Computed values

crystal & symmetry & case & theory & result & experiment \\
\hline
RaBaTe2 & R-3m & - & r2SCAN+rVV10 & density 5.70 g/cm³; energy above competing phases 2 meV/atom; cohesive energy 4.28 eV/atom & - \\
niobium phosphide & I4$_1$md & - & r2SCAN & net magnetic moment 0.00 μB/atom & - \\
wurtzite ZnTe & P63mc & at 1.5 GPa & PBEsol & bulk modulus 57 GPa & ZnTe (zincblende, F-43m) at ambient pressure: bulk modulus = 51 GPa \\
AsK$_4$PZn & R3m & - & PBE+D3 & shear modulus (Hill average) 7.65 GPa; Young's modulus (Hill average) 20.06 GPa; highest zone-centre vibration of the computed cell 382.6 cm⁻¹; energy of mixing from K4ZnP2 and K4ZnAs2 in the R-3m structure 0.841 meV/atom; Poisson's ratio (Hill average) 0.311; longitudinal speed of sound in a polycrystal 3.548 km/s & - \\